DFT results

TiCuGeSi (P4/nmm) / r²SCAN / energy above hull 41 meV/atom / cohesive energy 4.67 eV/atom / states at Fermi level 0.48 per eV per atom / unenhanced Sommerfeld coefficient 4.52 mJ/(mol K²) / density 6.21 g/cm³
NiAlSb (F-43m) / PBEsol+DMFT / electronic heat capacity coefficient γ 2.109 mJ/(mol K²)
TaV3Se8 (R-3m) / r²SCAN+rVV10 / energy above hull 17 meV/atom / cohesive energy 4.61 eV/atom / states at Fermi level 0.37 per eV per atom / unenhanced Sommerfeld coefficient 10.6 mJ/(mol K²) / density 6.13 g/cm³ / formation energy with spin-orbit coupling -0.878 eV/atom
Ti₃Ir₂CuGaAl₂ (Amm2) / r²SCAN / energy above hull 28 meV/atom / cohesive energy 5.44 eV/atom / states at Fermi level 0.27 per eV per atom / unenhanced Sommerfeld coefficient 5.85 mJ/(mol K²) / density 8.92 g/cm³ / formation energy with spin-orbit coupling -0.745 eV/atom
CeNbO₄I (C2/m) / r²SCAN / energy above hull 81 meV/atom / cohesive energy 6.11 eV/atom / states at Fermi level 0.65 per eV per atom / unenhanced Sommerfeld coefficient 10.78 mJ/(mol K²) / density 5.16 g/cm³ / formation energy with spin-orbit coupling -2.823 eV/atom
BaGaAsO (P6₃mc) / r²SCAN / isochoric heat capacity (50 K) 30.0 J/(mol K) / isochoric heat capacity (100 K) 58.4 J/(mol K) / isochoric heat capacity (200 K) 82.0 J/(mol K) / isochoric heat capacity (298 K) 90.0 J/(mol K) / isochoric heat capacity (600 K) 97.2 J/(mol K) / isochoric heat capacity (1000 K) 98.8 J/(mol K)
Ni₅PtAl₂ (I4/mmm) / PBEsol+DMFT / electronic heat capacity coefficient γ 37.896 mJ/(mol K²)
Sc₅CoPd₄ (P4/mmm) / r²SCAN / energy above hull 7 meV/atom / cohesive energy 4.92 eV/atom / states at Fermi level 0.53 per eV per atom / unenhanced Sommerfeld coefficient 12.4 mJ/(mol K²) / density 6.76 g/cm³
In₄Ni₄BiSb₃ (P4̄3m) / PBEsol+DMFT / electronic heat capacity coefficient γ 10.92 mJ/(mol K²)
Cr₂Ru₅ (C2/c) / r²SCAN / energy above hull 67 meV/atom / cohesive energy 5.43 eV/atom / states at Fermi level 0.93 per eV per atom / unenhanced Sommerfeld coefficient 15.40 mJ/(mol K²) / density 10.84 g/cm³
Zr₂CrZn₁₆ (R3m) / r²SCAN / energy above hull 38 meV/atom / cohesive energy 2.18 eV/atom / states at Fermi level 0.24 per eV per atom / unenhanced Sommerfeld coefficient 10.6 mJ/(mol K²) / density 7.55 g/cm³
W₂MoCo₃ (Pmm2) / PBEsol+DMFT / electronic heat capacity coefficient γ 20.526 mJ/(mol K²)
LaYO₂Te (I4mm) / r²SCAN / vibrational entropy (50 K) 18.5 J/(mol K) / vibrational entropy (100 K) 52.0 J/(mol K) / vibrational entropy (200 K) 107.0 J/(mol K) / vibrational entropy (298 K) 148.5 J/(mol K) / vibrational entropy (600 K) 229.0 J/(mol K) / vibrational entropy (1000 K) 291.5 J/(mol K)
SmFeSn (P4/nmm) / PBEsol+DMFT / electronic heat capacity coefficient γ 43.02 mJ/(mol K²)
MoNiP₈ (P3̄1c) / r²SCAN / isochoric heat capacity (50 K) 17 J/(mol K) / isochoric heat capacity (100 K) 81 J/(mol K) / isochoric heat capacity (200 K) 172 J/(mol K) / isochoric heat capacity (298 K) 209 J/(mol K) / isochoric heat capacity (600 K) 238 J/(mol K) / isochoric heat capacity (1000 K) 245 J/(mol K)
Cu₉Al₄ with Zn substituted for 14 of the 36 Cu atoms / r²SCAN / volume change on forming from the elements -3.58 % / heat of formation -0.1455 eV/atom / energy above competing phases 0.0385 eV/atom